First-principles data

Compound	Symmetry	System	Theory	Remark	κl,avg (HSE06, T = 300 K) [W m⁻¹ K⁻¹]	Smallest principal value of the HSE06 BTE lattice thermal conductivity tensor at 300 K [W m⁻¹ K⁻¹]	max-to-min anisotropy ratio of the phonon thermal conductivity at 300 K from HSE06 BTE calculations
Cs2CoTeO6	P-3m1	temperature: 300	Boltzmann equation in the hybrid HSE06	without scattering by spins	4.58	0.87	13.77